Simulation summary

[r2SCAN] YHfAg4 (P4/mmm): ρλ figure of merit along the worst transport axis = 69.4 ×10⁻¹⁶ Ω m²
[r2SCAN] monoclinic Y2MgHfS6 (P2_1/c, No. 14): net magnetic moment μ = 0.00 μB/atom
[r2SCAN+rVV10] Ca2V2O7(001) covered by P(010): W_sep = 0.375 J/m2, closest atomic contact across the interface = 2.62 Å, interface dipole barrier = 0.163 eV
[PBE0] trigonal LiCa7Mg15GaO24 (P3m1, No. 156): atomic volume = 10.6 Å³ per atom